DFT results

Compound  Symmetry  Case  Theory  Remark  Surface energy σ [J/m2]
ordered MgTe0.0625Se0.75S0.1875  P63/mmc  (20-21) facet  r2SCAN meta-GGA  -  0.62
Y3GaS6  Cmc21  (021) facet  r2SCAN+rVV10  -  0.76
Ta2CoB2  Immm  (103) facet  r2SCAN meta-GGA  -  3.53
Sr2Ca2MnTiGe2O12  P1  (101) facet  r2SCAN meta-GGA  -  1.28
Pt2TiO6  Pmn21  (031) facet  r2SCAN+U  may be polar  1.37
La3Pd4In7  C2/m  (010) facet  r2SCAN+rVV10  -  1.20
NaZr2(PO4)3  R-3c  (01-12) surface  r2SCAN meta-GGA  -  0.86
LiBeAs  P63mc  (11-20) facet, 3.8 Å thick film  PBEsol+D3(BJ)  doubtful: it includes the strain energy of another functional's geometry  1.35
Pd2Ge  I4/mmm  (101) surface  r2SCAN meta-GGA  -  0.96
AgPdF6  P-1  (100) facet, F-terminated, with 2 F beneath  r2SCAN meta-GGA  -  0.22
copper germanide (Cu3Ge)  I4/mmm  (112) facet  r2SCAN meta-GGA  -  0.97
Mn2Pd3  I4/mmm  (001) facet, 15.5 Å thick film  DFT-LDA  not the ground state; doubtful: it includes the strain energy of another functional's geometry  1.85
Ag2CuAl2  R3m  (11-20) facet, 7.1 Å thick film  HISS  doubtful: it includes the strain energy of another functional's geometry  1.02
wurtzite-derived beryllium silicon nitride  -  (120) facet  r2SCAN+rVV10  -  2.76
BaFeRhAs2  I-4m2  (100) facet, 6.0 Å thick film  DFT (PBEsol)  -  1.24
LiMnN2  I-42d  (101) facet  r2SCAN meta-GGA  -  1.15
ε-Cu3Sn  Cmcm  (110) surface, ending in CuSn over 2 Cu, CuSn and 2 Cu  r2SCAN meta-GGA  -  1.12
Li2AuAlAs2  Pna21  (010) facet  r2SCAN meta-GGA  -  0.54
BaIrZnGa2  P4/mmm  (100) facet, terminated by half a plane of BaGa, with IrZnGa beneath  r2SCAN meta-GGA  -  0.90
HfNi6Si4  R-3m  (01-12) surface  r2SCAN meta-GGA  -  1.85
alacranite (As8S9)  -  (010) facet  r2SCAN+rVV10  -  0.21
Zr4N3  C2/m  (100) facet, terminated by half a plane of N, with 2 Zr beneath  r2SCAN meta-GGA  -  2.46
Ga2GeTe  Pmc21  (010) facet  r2SCAN+rVV10  -  0.38
ZrNbN  P4/nmm  (100) surface, 9.9 Å film  HSE12s  doubtful: it includes the strain energy of another functional's geometry  2.42
thorium monotelluride (ThTe)  I41md  (105) facet  r2SCAN+rVV10  -  1.10
yttrium orthoaluminate (YAlO3)  Pmc21  (110) facet, 11.8 Å thick film  r2SCAN meta-GGA  -  1.58
BaBr4  P-1  (011) facet  r2SCAN+rVV10  -  0.24
hexagonal MnPtGa  P63/mmc  (10-11) facet, terminated by half a plane of Mn, with Ga beneath  r2SCAN meta-GGA  -  1.53
PdGaO2  R-3m  (11-20) facet, 7.3 Å thick film  vdW-DF3-opt2  doubtful: it includes the strain energy of another functional's geometry  1.44
Ta5Ga2C3  R-3m  (10-11) facet  r2SCAN meta-GGA  -  2.40
Cu3In7  Im-3m  (321) facet  r2SCAN meta-GGA  perhaps lowered by a distortion  0.56
SrAg9Zn2  I41/amd  (100) facet  DFT (PBEsol)  -  1.00